Calculated properties

half-Heusler ZrRhSb, hydrogen interstitial defect, at the allowed chemical potentials that minimize its formation energy | r²SCAN with HSE06 band edges | charge-state +1 formation energy (EF at the VB maximum) 0.91 eV | charge-state -1 formation energy (EF at the VB maximum) 2.94 eV
monoclinic Bi₂(SeO₃)₃ (space group P2₁/c), substitutional sulfur on the oxygen site, 4e site at (0.06, 0.05, 0.43), most favorable growth conditions for the defect | r²SCAN with HSE06 band edges (remark: further charges may be stable) | charge-state +4 formation energy (EF at the VB maximum) -2.65 eV | charge-state +3 formation energy (EF at the VB maximum) -0.85 eV | charge-state +2 formation energy (EF at the VB maximum) 0.67 eV | charge-state +1 formation energy (EF at the VB maximum) 2.35 eV | charge-state 0 formation energy (EF at the VB maximum) 3.23 eV
cubic ZrOS, substitutional iron on the zirconium site, at the allowed chemical potentials that minimize its formation energy | r²SCAN with HSE06 band edges | charge-state -3 formation energy (EF at the VB maximum) 10.19 eV | charge-state -4 formation energy (EF at the VB maximum) 14.17 eV
TiSn9O20 (space group C2/m), O vacancy, site 4i at 0.06 0 0.25, in the growth that favours it most | r²SCAN with HSE06 band edges | charge-state +2 formation energy (EF at the VB maximum) -3.36 eV | charge-state 0 formation energy (EF at the VB maximum) 1.79 eV